Simulation summary

Crystal	Space group	Method	Result
Cu2NdO2Se2Tb	No. 99	r²SCAN	hole eff. mass (ab plane) 0.66 m0; m*_h,∥c 3.3 m0
C4H10Cl2GaN	P21/c	r2SCAN+rVV10	m_h at 27° to the (100) plane normal 3.6 m0; m_h* along b 4.4 m0
CaWO4	Cmc21	r²SCAN	hole effective mass along [100] 1.4 m0; m*_h,∥c 6.9 m0
Rb2RuO2F4	C2/m	r²SCAN	m_h* along b 6.6 m0